First-principles data

BN (F-43m, #216), (331) slab
functional: r2SCAN
remark: may be polar
surface formation energy: 3.9 J/m2

La₂Pd₃PtAl₄ (P-4m2, #115)
functional: r2SCAN
L* value: 82
CIELAB red-green coordinate a*: -2
CIE b*: 11
CIELAB chroma C*: 11

SrSiN₂ (P2₁/c, #14)
functional: r2SCAN
electron density-of-states effective mass: 0.46 m_0
NC (300 K): 7.9e+18 cm^-3
CB1–CB2 separation: 0.49 eV
hole effective mass: 1.2 m_0
valence-band density-of-states effective mass: 1.7 m_0
VB effective density of states at 300 K: 5.5e+19 cm^-3

Zr₂Co₃Si₅ (Ibam, #72)
functional: r2SCAN
electric field gradient Vzz at Zr: -3.15 ×10²¹ V/m²
quadrupole asymmetry parameter for zirconium: 0.61
magnitude of e²qQ/h at the Zr site: 13.4 MHz
highest-frequency Zr NQR line: 3.78 MHz

In4SnSe7 (Pmn21)
functional: r2SCAN+rVV10
number of electrons in occupied 5s states per In atom: 1.0
mean energy of the filled indium 5s states measured from the valence band edge: -5.98 eV
number of electrons in occupied 5p states per In atom: 1.6
number of electrons in occupied 5s states per Sn atom: 1.9
mean energy of the filled tin 5s states measured from the valence band edge: -5.48 eV
number of electrons in occupied 5p states per Sn atom: 1.7

Cd₅Te₄S (R3m, #160)
functional: r2SCAN+rVV10
mean atoms-in-molecules (AIM) basin volume for Cd: 23.8 Å3
mean atoms-in-molecules (AIM) basin volume for Te: 43.4 Å3
mean atoms-in-molecules (AIM) basin volume for S: 33.1 Å3

P-4m2 InGaSb2(100) [zincblende (110)] on P42/mnm MgSb2O6(100)
functional: r2SCAN+rVV10
work of separation per unit area: 0.98 J/m2
shortest interatomic distance across the interface: 1.89 Å
interface dipole potential: -1.47 eV

TlSbP₂S₆ (P2₁, #4)
functional: r2SCAN+rVV10
remark: without LO-TO splitting
maximum zone-center phonon frequency (no LO-TO splitting): 658 cm-1

beta-CrAsO₄, (110) slab, O (out of 3 O) termination above 2 O (out of 3 O) and O
functional: r2SCAN+U
surface formation energy: 1.1 J/m2

Lu₂Ti₄O₁₁ (C2/c, #15), Zr incorporated on the Lu sublattice (ZrLu)
functional: r2SCAN with HSE06 band edges
remark: further charges may be stable
E_ZPL (hole capture, initial charge 0): 4.15 eV
relaxation energy for hole capture in charge state 0: 0.37 eV
mean phonon energy ħω for hole capture at q = 0: 79 meV
lower bound on the electron–phonon coupling strength (Huang–Rhys S) for hole capture at defect charge 0: 4.6
PL band maximum ħω_max for radiative capture of a VBM hole in charge state 0: 3.79 eV

MgMnGe₂O₆ (C2/c, #15)
functional: r2SCAN+U
constant-volume specific heat capacity at 298 K: 0.571 J/(g K)

Pd₂Ag₅ (C2/m, #12)
functional: r2SCAN
L* value: 80
CIELAB red-green coordinate a*: 0.00
CIE b*: 6
CIELAB chroma C*: 6

ZnGaAlTiN₄ (Pc, #7)
functional: a fit to the RPA's screening (on r2SCAN's bands)
screening parameter μ: 1.40 Å⁻¹

Y₇Pt₂S₂ (Imm2, #44)
functional: r2SCAN
Y 4d contribution to N(EF) in states per eV per Y atom: 0.90
Pt 5d contribution to N(EF) in states per eV per Pt atom: 0.14
S 3p contribution to N(EF) in states per eV per S atom: 0.050

ScAlSi2 (P-3m1)
functional: r2SCAN
V/N: 18 Å³/atom

platinum silicide/In₂AsP(001) Schottky contact
functional: r2SCAN with HSE06 band edges
remark: this method failed a lab check: a barrier's change between two contacts on one III–V crystal; this method failed a lab check: a barrier's change between two nitrides or other such compounds on Si or Ge
barrier height ΦBn: 0.06 eV
barrier height ΦBp: 0.69 eV

LiBaNiF₆ (Cc, #9)
functional: r2SCAN+U
E_form: -3.0 eV/atom

Cu₄LiAl (C2/m, #12)
functional: PET-OMAD-S (machine-learned potential)
frequency of the lowest Γ-point optical mode (negative values denote imaginary frequencies): 127.6 cm-1

cubic zirconium oxysulfide (100) covered by tetragonal lithium hydroxide (001)
functional: r2SCAN+rVV10
work of separation per unit area: 1.20 J/m2
shortest interatomic distance across the interface: 1.98 Å
interface dipole potential: -2.49 eV

Ag2ZnAlF7 (Imma)
functional: r2SCAN
energy above hull (E_hull): 1 meV/atom
cohesive energy per atom: 4.10 eV/atom
mass per unit volume: 5.28 g cm⁻³

GdAs₃₁Te₁₆Se₃₂ (Cm, #8)
functional: HSE06
computed band gap: 1.0 eV

V₄AuGa (Cmmm, #65)
functional: HISS
V/N: 14 Å³/atom

AuNbSe₂ (P6₃/mmc, #194)
functional: r2SCAN
electric field gradient Vzz at Nb: -6.03 ×10²¹ V/m²
quadrupole asymmetry parameter for niobium: 0.00
magnitude of e²qQ/h at the Nb site: 46.7 MHz
highest-frequency Nb NQR line: 7.78 MHz
electric field gradient Vzz at Se: 12.2 ×10²¹ V/m²
quadrupole asymmetry parameter for selenium: 0.00

WSi2N4 on PtS2
functional: HSE06 with r2SCAN's spin-orbit shift
computed Eg(PtS₂): 2.621 eV
computed Eg(WSi₂N₄): 2.730 eV